At the r²SCAN with HSE06 band edges level, F at the S position in ordered CuInSe0.5S1.5 (C2, monoclinic) (site 4c at 0.25 0.74 0.72, in the growth that favours it most) (remark: further charges may be stable) shows a ΔHf (EF = E_VBM + Eg/2) of 0.93 eV.